DFT results

Calculations on HfSnPtSe6 (hafnium tin platinum selenide) in R3 with PET-OMat-S+D3(BJ) (machine-learned potential) yield a polycrystalline shear modulus in the Voigt-Reuss-Hill approximation of 10.28 GPa, a Hill-averaged Young's modulus of 28.46 GPa, a C11 of 77.49 GPa, a C12 of 65.40 GPa, a C13 of 24.20 GPa and a C33 of 38.04 GPa. With HSE06, we obtain for La3MnGaS7 (lanthanum manganese gallium sulfide) in P63 (remark: not the ground state) a polycrystalline shear modulus in the Voigt-Reuss-Hill approximation of 29.16 GPa, a Hill-averaged Young's modulus of 74.51 GPa, a C11 of 106.8 GPa, a C12 of 35.06 GPa, a C13 of 44.12 GPa and a C33 of 59.73 GPa. With PET-OMAD-S (machine-learned potential), we obtain for AgGa3As2Se2 in P-4m2 a polycrystalline shear modulus in the Voigt-Reuss-Hill approximation of 27.77 GPa, a Hill-averaged Young's modulus of 72.28 GPa, a C11 of 105.1 GPa, a C12 of 27.24 GPa, a C13 of 48.46 GPa and a C33 of 87.46 GPa. Calculations on In5N2P2As in Imm2 with PBEsol yield a polycrystalline shear modulus in the Voigt-Reuss-Hill approximation of 32.49 GPa, a Hill-averaged Young's modulus of 86.24 GPa, a ν_H of 0.327, an empirically estimated Vickers hardness of 4.905 GPa, a longitudinal wave velocity of the polycrystalline aggregate of 4.688 km/s and a shear sound speed (polycrystalline) of 2.375 km/s. Calculations on Rh2PtIn in I4/mmm with PET-OMAD-S (machine-learned potential) yield a polycrystalline shear modulus in the Voigt-Reuss-Hill approximation of 83.22 GPa, a Hill-averaged Young's modulus of 222.9 GPa, a C11 of 310.0 GPa, a C12 of 171.0 GPa, a C13 of 203.5 GPa and a C33 of 313.2 GPa. With MACE-MPA-0 (machine-learned potential), we obtain for MgCdCuInSe4 in Cm a polycrystalline shear modulus in the Voigt-Reuss-Hill approximation of 15.80 GPa, a Hill-averaged Young's modulus of 42.27 GPa, a maximum zone-centre vibrational frequency of the computational cell of 278.8 cm^-1, an energy of mixing ΔE_mix (reference states: Mg2CuInSe4 and Cd2CuInSe4, both in space group Cm) of 2.350 meV per atom, a ν_H of 0.338 and a longitudinal wave velocity of the polycrystalline aggregate of 3.645 km/s. Calculations on Cd4HgZnS6 (cadmium mercury zinc sulfide) in P3m1 with MACE-MPA-0 (machine-learned potential) yield a polycrystalline shear modulus in the Voigt-Reuss-Hill approximation of 16.04 GPa, a Hill-averaged Young's modulus of 43.62 GPa, a C11 of 72.01 GPa, a C12 of 43.54 GPa, a C13 of 35.75 GPa and a C33 of 94.76 GPa. With EAM (force field), we obtain for Co3PtNi2 intermetallic in C2/m a polycrystalline shear modulus in the Voigt-Reuss-Hill approximation of 60.88 GPa, a Hill-averaged Young's modulus of 164.5 GPa, a ν_H of 0.351, a longitudinal wave velocity of the polycrystalline aggregate of 4.741 km/s, a shear sound speed (polycrystalline) of 2.272 km/s and a Debye temperature from elastic wave velocities of 337.1 K.